We ran HSE on K2CN2 (C2/m) and found that its ε_inf is 2.58, its refractive index is 1.60, its birefringence Δn is 0.263, its R (below Eg) is 0.054 and its electronic polarizability is 7.36 Å³ per formula unit. When AgCu2TaS4 (P-42m) is calculated with HSE, the ε_inf is 4.85, the refractive index is 2.20, the birefringence Δn is 0.087, the R (below Eg) is 0.141 and the electronic polarizability is 24.6 Å³ per formula unit. We ran r2SCAN+U and HSE06 on As₂Ba₂CoO₈ (P1̄, triclinic) and found that its ε_inf is 2.90, its lattice contribution to the static dielectric constant is 6.06, its refractive index is 1.70, its birefringence Δn is 0.076, its R (below Eg) is 0.068 and its electronic polarizability is 19.8 Å³ per formula unit. When AgCrF₆ (P1̄, triclinic) is calculated with HSE, the ε_inf is 3.14, the refractive index is 1.77, the birefringence Δn is 0.221, the R (below Eg) is 0.077 and the electronic polarizability is 10.2 Å³ per formula unit. When In₂S₃Si (P1̄, triclinic) is calculated with r2SCAN and r2SCAN+rVV10, the ε_inf is 8.49, the lattice contribution to the static dielectric constant is 18.3, the refractive index is 2.91, the birefringence Δn is 0.526, the R (below Eg) is 0.239 and the electronic polarizability is 25.6 Å³ per formula unit. We ran r²SCAN on double perovskite LaMgNaO₆Te (remark: has imaginary modes) and found that its ε_inf is 3.59, its refractive index is 1.89, its birefringence Δn is 0.066, its R (below Eg) is 0.096, its electronic polarizability is 13.4 Å³ per formula unit and its highest infrared-active longitudinal optical mode frequency is 861 cm⁻¹. When Ba₂O₇Si₂Zn (C2/c, monoclinic) is calculated with r2SCANh, the ε_inf is 2.90. When C₂CaCoO₆ (R3̄, rhombohedral) is calculated with HSE, the ε_inf is 2.87, the refractive index is 1.69, the birefringence Δn is 0.202, the R (below Eg) is 0.066 and the electronic polarizability is 9.83 Å³ per formula unit. When NTa (I4₁md, tetragonal) is calculated with HSE, the ε_inf is 17.8, the refractive index is 4.21, the birefringence Δn is 0.157, the R (below Eg) is 0.380 and the electronic polarizability is 4.36 Å³ per formula unit. Experimentally, NTa (phase not stated) has a refractive index of 3.538 (film, at 488 nm). We ran HSE on Ca₂LaO₆Sb (Pc, monoclinic) and found that its ε_inf is 3.62, its refractive index is 1.90, its birefringence Δn is 0.025, its R (below Eg) is 0.097 and its electronic polarizability is 15.2 Å³ per formula unit. We ran HSE on AgBi₂NbO₆ (P2₁/c, monoclinic) and found that its ε_inf is 5.73, its refractive index is 2.39, its birefringence Δn is 0.118, its R (below Eg) is 0.169 and its electronic polarizability is 21.5 Å³ per formula unit. When B₂MnO₆Ti (R3̄, rhombohedral) is calculated with r2SCAN+U and HSE06, the ε_inf is 4.07, the lattice contribution to the static dielectric constant is 11.4, the refractive index is 2.02, the birefringence Δn is 0.134, the R (below Eg) is 0.114 and the electronic polarizability is 11.6 Å³ per formula unit.